Simulation summary

Sr2CuCl6 (P21/c), at 300 K by r2SCAN+rVV10 => cubic forces at classical thermal displacements percent of harmonic 22, four phonon percent of heat carrying phonons scattering 15, tunnelling percent of conductivity 25
CaMgSi (Pnma), Ca_i by hybrid DFT (HSE06) (remark: further charges may be stable) => transition level above valence band (+2/+1) 0.24 eV, transition level below conduction band (+2/+1) 0.05 eV, transition level above valence band (+1/0) 0.28 eV, transition level below conduction band (+1/0) 0.01 eV
La5IrAu2 (Pbam) by DFT (r2SCAN) => volume 30.1 Å³/atom
Rb2TiW3O12 (C2) by DFT (r2SCAN) => electrons per atom (filled shells, O 2p) 4.9, band centre from the valence band top (filled shells, O 2p) -2.29 eV